BaCeO3 [Pnma] was studied in r2SCAN meta-GGA, where its high-frequency dielectric constant equals 4.93, its ionic dielectric constant ε_ion equals 23.8, its RI equals 2.22, its birefringence δ equals 0.019, its R (below Eg) equals 0.144 and its electronic polarizability αe equals 11.6 Å³ per formula unit.

Ag3Hf2F14 (silver hafnium fluoride) [P-1] was studied in r2SCAN and HSE06, where its high-frequency dielectric constant equals 2.71, its ionic dielectric constant ε_ion equals 5.37, its RI equals 1.65, its birefringence δ equals 0.183, its R (below Eg) equals 0.060 and its electronic polarizability αe equals 24.4 Å³ per formula unit.

SrGeSe3 [C2/m] was studied in HSE06 hybrid DFT, where its high-frequency dielectric constant equals 6.09, its RI equals 2.47, its birefringence δ equals 0.282, its R (below Eg) equals 0.179 and its electronic polarizability αe equals 20.7 Å³ per formula unit.

alpha-cobalt pyrophosphate was studied in HSE06 hybrid DFT, where its high-frequency dielectric constant equals 3.01, its RI equals 1.73, its birefringence δ equals 0.045, its R (below Eg) equals 0.072 and its electronic polarizability αe equals 11.6 Å³ per formula unit.